MgVRhIr (space group P4mm, #99) / r²SCAN / plasma frequency: 5.31 eV / rms Fermi velocity: 5.13 ×10⁵ m/s / resistivity times mean free path: 9.46 ×10⁻¹⁶ Ω m² / lowest plasma frequency: 4.54 eV / highest plasma frequency: 6.58 eV / resistivity times mean free path along best axis: 6.31 ×10⁻¹⁶ Ω m²
Ti2SiGe3 (space group P3m1, #156) / PBEsol / lowest optical phonon at the zone centre (negative if imaginary): -48.64 cm⁻¹
VMnRuRh (space group F-43m, #216) / r²SCAN / colour CIELAB (L*): 84 / colour CIELAB (a*): 1 / colour CIELAB (b*): 0.00 / colour CIELAB (C*): 1
C16H10HgN4O2 (space group P-1) / r2SCAN with spin–orbit coupling / r2SCAN gap with the coupling: 2.03 eV
Ti2W5 (space group R-3m) / r²SCAN / resistivity times mean free path along worst axis: 9.09 ×10⁻¹⁶ Ω m²
Ni6Sb (space group P4/mmm, #123), neutral Ni monovacancy (site 2 of 3), 28-site supercell, μ_Sb at the Sb-rich limit / LDA (remark: doubtful: it includes the strain energy of another functional's geometry) / defect formation energy: 1.87 eV
MgCdZn2Se4 (space group I-42m), (102) surface / r2SCAN+rVV10 / surface ionization energy: 6.09 eV
MnNiGe (space group P4/nmm, #129) / r²SCAN / nearest neighbours (Ni–Ge): 2.40 Å / nearest neighbours (Mn–Ge): 2.51 Å